Q: What does r²SCAN+rVV10 give for a (101)-oriented Ga2Te5 surface (space group I4/m) (Te-terminated, with Ga beneath, from the bulk band edges)?
A: The surface ionization energy is 5.4 eV.

Q: What does HSE give for the (100) surface of Sr2MgWO6 (space group Fm-3m) (ending in MgWO4 over Sr2O2, from the bulk band edges)?
A: The surface ionization energy is 6.9 eV.

Q: What does r²SCAN give for a (010)-oriented Ba2Ge surface (space group Pnma) (Ba2Ge-terminated, with Ba2Ge beneath, from the bulk band edges)?
A: The surface ionization energy is 2.2 eV.

Task: estimate the HSE result for a (010)-oriented FO3PSn surface (space group P2_1/c) (OF-terminated, with Sn beneath, from the bulk band edges).
Answer: surface ionization energy 6.9 eV

Task: estimate the HSE result for a (001)-oriented Ag2BeS4Sn surface (space group I-42m) (terminated by half a plane of Ag, with 2 S beneath, from the bulk band edges).
Answer: surface ionization energy 5.2 eV

Q: What does r²SCAN+rVV10 give for the (010) surface of CsTmZnTe3 (space group Cmcm) (ending in Cs over 2 Te, from the bulk band edges) (remark: 4f levels left out)?
A: The surface ionization energy is 2.7 eV.

Task: estimate the r²SCAN+rVV10 result for the (20-1) surface of AgCuTiTe3 (space group C2/m) (ending in Te over Te and TiTe, from the bulk band edges).
Answer: surface ionization energy 4.9 eV

Q: What does r²SCAN give for a (01-11)-oriented glaserite-type Cs1.5Na0.5MoO4 surface (terminated by half a plane of Cs, with O beneath, from the bulk band edges)?
A: The surface ionization energy is 5.6 eV.

Task: estimate the r²SCAN result for a (130)-oriented BiCuF2S surface (space group Cmcm) (S-terminated, with Bi beneath, from the bulk band edges).
Answer: surface ionization energy 5.5 eV

Task: estimate the HSE result for a (120)-oriented LaO3Y surface (space group Imma) (O-terminated, with LaYO beneath, from the bulk band edges).
Answer: surface ionization energy 5.5 eV

Task: estimate the HSE result for a (010)-oriented monoclinic O4WZn surface (terminated by 2 O, with Zn beneath, from the bulk band edges).
Answer: surface ionization energy 8.2 eV

Task: estimate the HSE result for a (02-21)-oriented Ag3CuO2 surface (space group R-3m) (O-terminated, with Ag3Cu beneath, from the bulk band edges).
Answer: surface ionization energy 5.9 eV

Task: estimate the HSE result for a (10-11)-oriented BaCa2Sb2 surface (space group P-3m1) (Ca-terminated, with Sb beneath, from the bulk band edges).
Answer: surface ionization energy 3.7 eV

Task: estimate the HSE result for a (001)-oriented Al2O7Si2 surface (space group C2/c) (Al-terminated, with 2 O beneath, from the bulk band edges).
Answer: surface ionization energy 7.8 eV

Q: What does r²SCAN+U give for the (001) surface of NaUO3 (space group Pnma) (ending in 2 O over O, from the bulk band edges)?
A: The surface ionization energy is 4.9 eV.

Q: What does HSE give for a (001)-oriented Ba5P4 surface (space group Cmce) (d_slab = 12.5 Å)?
A: The surface ionization energy is 2.2 eV.

Task: estimate the HSE result for a (311)-oriented Lu2O4Zn surface (space group C2/m) (terminated by ZnO (out of ZnO4), with 3 O (out of ZnO4) and 2 Lu beneath, from the bulk band edges).
Answer: surface ionization energy 6.8 eV

Task: estimate the HISS result for a (101)-oriented slab of La3N6Ti2 (roughly 8 angstroms thick, using the ordered phase's crystallographic axes, outermost titanium atoms replaced by vanadium).
Answer: ionization energy 4.8 eV

Task: estimate the r²SCAN+rVV10 result for the (112) surface of CuAu-ordered Ga2AsP (space group P-4m2).
Answer: surface ionization energy 5.3 eV

Task: estimate the r²SCAN result for the (010) surface of BaMo2F8 (space group Immm) (8.3 Å film) (remark: not the ground state).
Answer: surface ionization energy 5.5 eV

Task: estimate the r²SCAN result for a (100)-oriented alpha-As2BaZn2 surface (terminated by half a plane of Ba, with As, Zn, Zn, As, As, Zn, Zn, As, 2 Ba and As beneath, from the bulk band edges).
Answer: surface ionization energy 2.6 eV

Q: What does HSE give for the (110) surface of Rb4Mg3H10 (space group Cmce) (ending in Rb over MgH2, from the bulk band edges)?
A: The surface ionization energy is 5.0 eV.

Q: What does r²SCAN give for the (100) surface of Ga2S3 (space group Imm2) (ending in Ga2S3 over Ga2S3, from the bulk band edges)?
A: The surface ionization energy is 6.1 eV.

Q: What does HSE give for a (100)-oriented ordered AlP0.6Sb0.4 surface (space group Imm2) (d_slab = 6.1 Å)?
A: The surface ionization energy is 5.6 eV.

Q: What does r²SCAN give for a (010)-oriented As2Be2O7 surface (space group P-1)?
A: The surface ionization energy is 8.7 eV.

Task: estimate the HSE result for a (10-11)-oriented CdCl6K4 surface (space group R-3c) (Cl-terminated, with half a plane of K and K beneath, from the bulk band edges).
Answer: surface ionization energy 6.8 eV

Q: What does DFT-LDA give for a (11-20)-oriented CdPb2STe2 surface (space group P-3m1) (d_slab = 8.7 Å)?
A: The surface ionization energy is 5.0 eV.

Q: What does HSE give for a (11-1)-oriented Ba2O7V2 surface (space group C2/m) (terminated by 2 O, with V beneath, from the bulk band edges)?
A: The surface ionization energy is 7.8 eV.

Task: estimate the r²SCAN+rVV10 result for the (001) surface of Li2SO4·H2O (space group P21).
Answer: surface ionization energy 7.3 eV

Task: estimate the HSE result for a (001)-oriented ordered Sb2Se1.5S1.5 surface (space group P2_1/m) (Se-terminated, with Sb and S beneath, from the bulk band edges).
Answer: surface ionization energy 5.6 eV

Task: estimate the r²SCAN+SOC result for the (100) surface of MgTl2SiTe4 (space group I-42m) (12.5 Å film).
Answer: surface ionization energy 5.6 eV

Task: estimate the HSE result for the (101) surface of Ta2Co2AlSb (space group I-42d) (ending in Co over TaSb, Co and TaAl, from the bulk band edges).
Answer: surface ionization energy 4.8 eV